Simulation summary

Formula	Space group	Functional	Result
AuInNI	C2, no. 5	PBE	unit-cell volume 402.4 Å³; number of atoms in the cell 16
Er2FeSi2	C2/m, no. 12	r2SCAN	conventional cell volume 374.2 Å³; number of formula units Z 4
BaIn2Ga2	I4/mmm, no. 139	PBEsol	volume of the conventional unit cell 250.9 Å³; number of atoms in the cell 10
IrRh2Pt	I4/mmm, no. 139	MACE-MPA-0 (machine-learned potential)	unit-cell volume (Z = 2) 115.7 Å³